Simulation summary

Task: estimate the DFT (HSE06) result for rutile nickelous fluoride.
Answer: HSE06 generalized Kohn–Sham gap underlying the G₀W₀ calculation 5.98 eV